DFT results

According to r²SCAN, Ag4TeSe (Amm2) has a minimum silver–selenium bond distance d_min of 2.76 Å and a minimum silver–tellurium bond distance d_min of 2.89 Å.

At the r²SCAN level, α-AgSbS2 (C2/c) shows a square root of the per-axis mean-square displacement (MSD) of Ag at 298 K of 0.193 Å, a square root of the per-axis mean-square displacement (MSD) of Sb at 298 K of 0.137 Å and a square root of the per-axis mean-square displacement (MSD) of S at 298 K of 0.141 Å.

According to r²SCAN, the (131) surface of Nb5In (Cmmm) has a surface energy σ of 2.06 J/m².

According to HISS, ordered Sc0.5In0.5N (#8) has a K_0 of 154 GPa.

According to r2SCAN+rVV10, MgSnSb (Cm) has a plasma energy of 0.62 eV, a Fermi velocity v_F (rms) of 3.79 ×10⁵ m/s, a figure of merit ρ_0λ of 516 ×10⁻¹⁶ Ω m², a minimum plasma frequency of 0.36 eV, a maximum Drude plasma frequency of 0.80 eV and a resistivity × MFP along the best axis of 309 ×10⁻¹⁶ Ω m².

According to r²SCAN, Sr2EuSbO6 (R-3) has a Eu atomic magnetic moment μ(Eu) of 5.92 μB.

According to r2SCAN with HSE06 band edges, Li_i in Th2O9P2 (#64) (remark: further charges may be stable) has a zero-phonon line for hole capture in charge state 0 of 5.93 eV, an emission maximum assuming radiative hole capture by a center of charge 0 of 3.97 eV and a FWHM at 300 K of the luminescence from hole capture by a centre of charge 0 of 0.83 eV.

According to r2SCAN+rVV10, PtTe5 (#10) has a DOS at E_F with SOC of 0.26 per eV per atom.

At the r2SCAN+U+rVV10 level, Fe2CeCl8 (#12) shows a total magnetic moment per atom of 0.00 μ_B/atom.

At the BEEF-vdW level, Ta3As (#223) (cell parameters taken from V3As) shows a softest optical mode frequency at q = 0 (negative if unstable) of 154.4 1/cm.

At the a dielectric-dependent hybrid + SOC level, the PbZr0.25Ti0.75O3/CaSnO3 heterojunction, strained to SrTiO3 (001) shows a band offset VBM(PbZr0.25Ti0.75O3) − VBM(CaSnO3) of 1.986 eV, a calculated energy gap of PbZr0.25Ti0.75O3 of 2.437 eV and a calculated energy gap of CaSnO3 of 5.189 eV.

At the HSE level, Ca_In in In2CaF8 (#12) shows a (0/-) CTL above the VBM of 1.80 eV and a (0/-) CTL below the CBM of 5.10 eV.